Simulation summary

## Na2AgTlF6 (R3), at 7.5 GPa
SG4 results
remark: doubtful
hole effective mass mh* harmonically averaged over directions: 8.722 m_e

## Hf2IrCu (P2_1/m)
r2SCAN results
interband imaginary permittivity ε″ at 0.5 eV: 62
interband imaginary permittivity ε″ at 0.75 eV: 60
interband imaginary permittivity ε″ at 1 eV: 39
interband imaginary permittivity ε″ at 1.25 eV: 32
interband imaginary permittivity ε″ at 1.5 eV: 27
interband imaginary permittivity ε″ at 2 eV: 18